crystal; space group; method; result
Ta5Nb; Pmmm; GGA-PBE; volume of the conventional unit cell (Z = 1) 111.5 Å³
Pd5PbSn; R3m; GGA-PBE; unit cell volume (hexagonal axes, 21 atoms) 387.1 Å³
Tb5O4(SeO3)2Cl3; C2/m; r2SCAN meta-GGA; "unit cell volume (Z = 2) 652.0 Å³; volume per atom 16.30 Å³"
K3Ta3O6(BO3)2; P-62m; r2SCAN+rVV10; "unit cell volume 260.2 Å³; number of formula units Z 1"
Ti3RhCo5Ir3; P2/m; HSE06 hybrid DFT; "cell volume V 149.2 Å³; number of atoms in the cell 12"
Te3MoO12; Pmmm; MACE-MPA-0 (machine-learned potential); conventional cell volume (16 atoms) 225.0 Å³
HgZnSe2; P2; GGA-PBE; "volume of the unit cell 292.2 Å³; number of formula units Z 3; volume per atom 24.35 Å³"
Mg2ZrBr6; P3m1; r2SCAN+rVV10; "unit cell volume 231.5 Å³; number of atoms in the cell 9; volume per atom 25.72 Å³"
Li2SnN2; P-3m1; GGA-PBE; "cell volume V (Z = 1) 51.51 Å³; volume per atom 10.30 Å³"
K5BiO5; C2/m; r2SCAN meta-GGA; "cell volume V 414.8 Å³; number of atoms in the cell 22; volume per atom 18.85 Å³"
TlPtBiO6; P312; SOGGA; cell volume V (Z = 1) 118.2 Å³
CdZn5STe4Se; Cm; Stillinger-Weber (force field); cell volume (Z = 2) 642.3 Å³
LiLaSn; F-43m; GGA-PBE; cell volume V (Z = 4) 390.0 Å³
Ba5ZnCd5; Amm2; HSE06 hybrid DFT; unit cell volume (22 atoms) 806.4 Å³
Y2MoO6; I41/acd; HSE06 hybrid DFT; "volume of the conventional unit cell 926.6 Å³; number of formula units Z 8"
Tl4Ta2S11; P-1; HSEsol; "unit-cell volume (Z = 2) 873.5 Å³; volume per atom 25.69 Å³"
K3Ag3P2; R-3m; GGA-PBEsol; "cell volume (hexagonal axes) 615.3 Å³; number of atoms in the cell 24"
SrAuSb; P-6m2; AM05; unit cell volume (3 atoms) 83.91 Å³
W6Ge; P4/mmm; r2SCAN meta-GGA; "volume of the unit cell (Z = 4) 439.3 Å³; volume per atom 15.69 Å³"
Ti3SbO2; P-3m1; r2SCAN+SOC; cell volume (Z = 1) 77.11 Å³
AuInSn; P4/nmm; SevenNet-0 (machine-learned potential); unit cell volume (Z = 2) 153.9 Å³
ordered Mg0.5Zn1.5SnO4; R-3m; r2SCAN+D3(BJ)-ATM; "volume of the unit cell (hexagonal axes) 478.0 Å³; number of atoms in the cell 42"
Y5TeSe4; C2/m; r2SCAN meta-GGA; cell volume (20 atoms) 499.0 Å³
MgPb2S2Se; I4/mmm; SCAN; "unit cell volume 296.1 Å³; number of atoms in the cell 12"
SnMoN; P4/nmm; r2SCAN+rVV10; "volume of the conventional unit cell 93.06 Å³; number of formula units Z 2"
Ti3Pt3GaGeSi; Cm; r2SCAN meta-GGA; volume of the unit cell (18 atoms) 313.0 Å³
YAgSi; P-62m; PET-OMat-S (machine-learned potential); "unit cell volume (Z = 3) 181.1 Å³; volume per atom 20.12 Å³"
NaYTiO4; Pnma; r2SCAN meta-GGA; "unit cell volume 324.5 Å³; number of atoms in the cell 28"
Ta4WMo; Amm2; r2SCAN+SOC; "unit cell volume 206.0 Å³; number of atoms in the cell 12; volume per atom 17.17 Å³"
SrLa2O2F4; I4/mmm; BLYP; cell volume (Z = 2) 284.3 Å³
LuSeBr; Pmmn; optB86b-vdW; "volume of the conventional unit cell 174.7 Å³; number of formula units Z 2"
CsYTl2I6; R3; PET-OMat-S (machine-learned potential); "unit cell volume (hexagonal axes) 1567 Å³; number of atoms in the cell 30"